At the r2SCAN+rVV10 level, orthorhombic Ag₂MoO₄ [Pnnm, No. 58] shows a magnetic moment of 0.00 μB per formula unit.